Simulation summary

ZnLiRbSe2 in No. 119 by HSE06 => computed E_g^dir 2.92 eV, computed E_g^SOC 2.78 eV, computed smallest direct gap including spin–orbit coupling (SOC) 2.78 eV
CsRb2YF6 in C2/m by r2SCAN => per-atom electron population of the occupied F(2p) states 5.7, occupied F 2p band center relative to the valence band maximum -0.67 eV
hexagonal tungsten carbide in No. 187, n-type conduction by HSE06 + spin-orbit coupling => S (600 K, doping 1e+18 cm⁻³) 7 uV/K, S (600 K, doping 1e+19 cm⁻³) 7 uV/K, S (600 K, doping 1e+20 cm⁻³) 6 uV/K, S (600 K, doping 1e+21 cm⁻³) -1 uV/K
YPbSn in Cmcm by r2SCAN => average volume per atom 27.6 A^3/atom
ordered AlP0.2As0.8 in No. 119 by PET-OMAD-S+D3(BJ) (machine-learned potential) => bulk modulus B_0 76 GPa
Hf3NiGe3 in C2/m, (20-1) surface by r2SCAN (remark: on (20−1), with the saddle 0.42 eV below the gas) => dissociative adsorption barrier of gas-phase H2 (r2SCAN) 0 eV
alpha-BiB3O6 in C2 by HSEsol => static ε_r 8.0; vs experiment: static permittivity = 12 (α, single crystal, 298 K, component eps11, constant stress)
RhZrHf2 in No. 123 by r2SCAN+SOC => average DOS within approximately ±0.4 eV of the Fermi level 0.943 states/eV per atom
Cs2UBr6 in Fm-3m, (111) surface, 12.7 Å film by r2SCAN => maximum spin magnetic moment on a single atom 2.086 Bohr magnetons
Ga2Si2O7 in C2/c by HSE06 => ΔE_f -2.45 eV per atom
HfPu2Sr3As6 in No. 12 by r2SCAN+rVV10 => energy above the hull (EAH) 6 meV atom⁻¹, cohesive energy of the solid 4.52 eV per atom, D_calc 7.17 g/cc, DFT+SOC formation energy -1.342 eV per atom
CuMn2Ge in No. 123, spins 90° spiral by PBEsol => magnetic moment per atom 0.00 μB/atom